crystal & symmetry & measured & theory & result \\
\hline
USnN & P4/nmm & - & DFT (r2SCAN) & energy above hull 0.0 meV/atom; cohesive energy 5.61 eV/atom; states at Fermi level 0.54 per eV per atom; unenhanced Sommerfeld coefficient 3.84 mJ/(mol K²); density 9.98 g/cm³; formation energy with spin-orbit coupling -1.139 eV/atom \\
RuRh$_2$Pd$_2$ & P$\bar{3}$m1 & - & DFT (r2SCAN) & energy above hull 28 meV/atom; cohesive energy 5.05 eV/atom; states at Fermi level 1.06 per eV per atom; unenhanced Sommerfeld coefficient 12.45 mJ/(mol K²); density 12.19 g/cm³ \\
Sc$_2$MgAu & P4/mmm & - & DFT (r2SCAN) & energy above hull 73 meV/atom; cohesive energy 3.76 eV/atom; states at Fermi level 0.77 per eV per atom; unenhanced Sommerfeld coefficient 7.20 mJ/(mol K²); density 6.17 g/cm³; formation energy with spin-orbit coupling -0.483 eV/atom \\
rutile manganese dioxide (MnO2) & - & heat capacity = 54 J/(mol K) (β, 298 K) & r2SCAN+U & isochoric heat capacity (50 K) 2.1 J/(mol K); isochoric heat capacity (100 K) 12.9 J/(mol K); isochoric heat capacity (200 K) 36.6 J/(mol K); isochoric heat capacity (298 K) 51.3 J/(mol K); isochoric heat capacity (600 K) 67.2 J/(mol K); isochoric heat capacity (1000 K) 72.0 J/(mol K) \\